According to DFT-r2SCAN, SrCa$_2$Pt$_9$ (R$\bar{3}$m) has a volume of the unit cell (hexagonal axes, Z = 3) of 670.3 Å³.